DFT results

With r2SCAN+rVV10 shifted to the HSE06 gap, we obtain for In3Tl2Br5 [#12] a calculated onset above band gap of 0.04 eV, an onset of direct absorption at 10 per μm of 2.93 eV, a direct absorption at 589 nm of 2.9 per μm and an efficiency of an ideal solar cell 0.5 μm thick by direct absorption of 22.5 %.

With r2SCAN+rVV10 shifted to the HSE06 gap, we obtain for SnKP [#186] a calculated onset above band gap of 0.41 eV, an onset of direct absorption at 10 per μm of 2.50 eV, a direct absorption at 589 nm of 1.5 per μm and an efficiency of an ideal solar cell 0.5 μm thick by direct absorption of 21.8 %.

With r2SCAN shifted to the HSE06 gap, we obtain for Sb5(PO4)6 [P1] a calculated onset above band gap of 1.03 eV, an onset of direct absorption at 10 per μm of 3.27 eV, a direct absorption at 589 nm of 0.00 per μm and an efficiency of an ideal solar cell 0.5 μm thick by direct absorption of 2.9 %.

Calculations on Ru2MgO8 [#1] with r2SCAN+rVV10 shifted to the HSE06 gap yield a calculated onset above band gap of 0.04 eV, an onset of direct absorption at 10 per μm of 0.65 eV, a direct absorption at 589 nm of 0.00 per μm and an efficiency of an ideal solar cell 0.5 μm thick by direct absorption of 8.5 %.

With r2SCAN shifted to the HSE06 gap, we obtain for V2Se3 [#1] a calculated onset above band gap of 0.07 eV, an onset of direct absorption at 10 per μm of 1.26 eV, a direct absorption at 589 nm of 34 per μm and an efficiency of an ideal solar cell 0.5 μm thick by direct absorption of 29.9 %.

Calculations on silver metatitanate (Ag2TiO3) [#15] with r2SCAN shifted to the HSE06 gap yield a calculated onset above band gap of 0.46 eV, an onset of direct absorption at 10 per μm of 3.64 eV, a direct absorption at 589 nm of 0.00 per μm and an efficiency of an ideal solar cell 0.5 μm thick by direct absorption of 4.7 %.

With r2SCAN+rVV10 shifted to the HSE06 gap, we obtain for ordered Sn0.75Ge0.25Se [#6] a calculated onset above band gap of 0.51 eV, an onset of direct absorption at 10 per μm of 1.92 eV, a direct absorption at 589 nm of 24 per μm and an efficiency of an ideal solar cell 0.5 μm thick by direct absorption of 18.2 %.

With r2SCAN+rVV10 shifted to the HSE06 gap, we obtain for SnMnAg2Te4 [#31] a calculated onset above band gap of 0.11 eV, an onset of direct absorption at 10 per μm of 1.52 eV, a direct absorption at 589 nm of 12 per μm and an efficiency of an ideal solar cell 0.5 μm thick by direct absorption of 28.8 %.

With r2SCAN+rVV10 shifted to the HSE06 gap, we obtain for CrGeSe3 [R-3] a calculated onset above band gap of 0.36 eV, an onset of direct absorption at 10 per μm of 2.31 eV, a direct absorption at 589 nm of 3.9 per μm and an efficiency of an ideal solar cell 0.5 μm thick by direct absorption of 18.4 %.

Calculations on UPt3Rb2S6 [#69] with r2SCAN shifted to the HSE06 gap yield a calculated onset above band gap of 0.06 eV, an onset of direct absorption at 10 per μm of 3.36 eV, a direct absorption at 589 nm of 0.00 per μm and an efficiency of an ideal solar cell 0.5 μm thick by direct absorption of 14.7 %.

With r2SCAN+rVV10 shifted to the HSE06 gap, we obtain for palladium(II) sulfite (PdSO3) [#11] a calculated onset above band gap of 0.33 eV, an onset of direct absorption at 10 per μm of 3.02 eV, a direct absorption at 589 nm of 0.00 per μm and an efficiency of an ideal solar cell 0.5 μm thick by direct absorption of 7.5 %.

Calculations on TiP2S6 [#146] with r2SCAN+rVV10 shifted to the HSE06 gap yield a calculated onset above band gap of 0.07 eV, an onset of direct absorption at 10 per μm of 2.23 eV, a direct absorption at 589 nm of 0.00 per μm and an efficiency of an ideal solar cell 0.5 μm thick by direct absorption of 17.7 %.

With r2SCAN+rVV10 shifted to the HSE06 gap, we obtain for TlLiCsSb [#160] a calculated onset above band gap of 0.33 eV, an onset of direct absorption at 10 per μm of 1.69 eV, a direct absorption at 589 nm of 31 per μm and an efficiency of an ideal solar cell 0.5 μm thick by direct absorption of 21.0 %.

Calculations on NiPtHfO6 [P42nm] with r2SCAN+U shifted to the HSE06 gap yield a calculated onset above band gap of 0.01 eV, an onset of direct absorption at 10 per μm of 0.76 eV, a direct absorption at 589 nm of 53 per μm and an efficiency of an ideal solar cell 0.5 μm thick by direct absorption of 23.6 %.

Calculations on Dy2EuS4 [#62] with r2SCAN shifted to the HSE06 gap (remark: 4f levels left out) yield a calculated onset above band gap of 0.00 eV, an onset of direct absorption at 10 per μm of 2.57 eV, a direct absorption at 589 nm of 7.5 per μm and an efficiency of an ideal solar cell 0.5 μm thick by direct absorption of 30.0 %.

Calculations on Nd2Mn3Sb4S12 [P-1] with r2SCAN shifted to the HSE06 gap (remark: 4f levels left out) yield a calculated onset above band gap of 0.36 eV, an onset of direct absorption at 10 per μm of 2.55 eV, a direct absorption at 589 nm of 1.0 per μm and an efficiency of an ideal solar cell 0.5 μm thick by direct absorption of 16.4 %.